Calculated properties

Q: What does PBE+D3(BJ) give for Ag4C2N3F3 in P-62m (remark: doubtful)?
A: The volume of the conventional unit cell is 184.0 Å³ and the number of formula units Z is 1.

Q: What does r2SCAN+rVV10 give for TiSnPt2Se8 in P2/m, no. 10?
A: The cell volume (12 atoms) is 276.5 Å³ and the volume per atom is 23.04 Å³.

Q: What does r2SCAN meta-GGA give for ZrTi2VN4 in R3m, no. 160?
A: The unit cell volume (hexagonal axes, Z = 3) is 237.6 Å³.

Q: What does PET-OMat-S (machine-learned potential) give for CaSrPBr in R3m, no. 160?
A: The conventional cell volume (hexagonal axes, 12 atoms) is 359.6 Å³.

Q: What does DFT (PBEsol) give for orthorhombic PtSi?
A: The volume of the unit cell (Z = 4) is 118.8 Å³.

Q: What does PET-OMAD-S+D3(BJ) (machine-learned potential) give for CuCaP in P-62m, no. 189?
A: The unit cell volume is 143.3 Å³ and the number of atoms in the cell is 9.

Q: What does r2SCAN meta-GGA give for HfAl4C4 in P63mc?
A: The volume of the unit cell is 210.4 Å³ and the number of atoms in the cell is 18.

Q: What does AM05 give for Ga in P-1, no. 2?
A: The cell volume V is 53.50 Å³ and the number of atoms in the cell is 3.